r²SCAN run on BaAg4Zn4 in I4/m, #87 finished: Vzz(Zn) = 7.17 ×10²¹ V/m², Zn-site field-gradient asymmetry parameter = 0.18, abs(CQ) for Zn = 21.1 MHz, highest nuclear quadrupole resonance frequency of zinc = 6.30 MHz
r²SCAN+rVV10 run on CF4 in C2/c, #15 finished: Vzz(C) = -0.006 ×10²¹ V/m², C-site field-gradient asymmetry parameter = 0.91
r²SCAN run on BaInF5 in C2/c, #15 finished: Vzz(Ba) = 4.70 ×10²¹ V/m², Ba-site field-gradient asymmetry parameter = 0.67, abs(CQ) for Ba = 26.8 MHz, highest nuclear quadrupole resonance frequency of barium = 14.4 MHz, Vzz(In) = 11.6 ×10²¹ V/m², In-site field-gradient asymmetry parameter = 0.85
r²SCAN run on Ti2AuSn in P4/mmm finished: Vzz(Ti) = -2.27 ×10²¹ V/m², Ti-site field-gradient asymmetry parameter = 0.54, abs(CQ) for Ti = 13.6 MHz, highest nuclear quadrupole resonance frequency of titanium = 2.82 MHz, Vzz(Sn) = -17.1 ×10²¹ V/m², Sn-site field-gradient asymmetry parameter = 0.00
r²SCAN+rVV10 run on RhAu2Bi4 in C2/m, #12 finished: Vzz(Rh) = -0.98 ×10²¹ V/m², Rh-site field-gradient asymmetry parameter = 0.92
r²SCAN run on Ba2Al7Ge in P-4m2 finished: Vzz(Ba) = 2.33 ×10²¹ V/m², Ba-site field-gradient asymmetry parameter = 0.83, abs(CQ) for Ba = 13.3 MHz, highest nuclear quadrupole resonance frequency of barium = 7.38 MHz, Vzz(Ge) = -10.8 ×10²¹ V/m², Ge-site field-gradient asymmetry parameter = 0.00
r²SCAN run on KGdW2O8 in C2/c finished: Vzz(K) = -2.12 ×10²¹ V/m², K-site field-gradient asymmetry parameter = 0.34, abs(CQ) for K = 3.09 MHz, highest nuclear quadrupole resonance frequency of potassium = 1.57 MHz, Vzz(Gd) = -5.92 ×10²¹ V/m², Gd-site field-gradient asymmetry parameter = 0.55
r²SCAN+rVV10 run on C26H46Si2 in P-1, #2 finished: Vzz(Si) = 2.47 ×10²¹ V/m², Si-site field-gradient asymmetry parameter = 0.11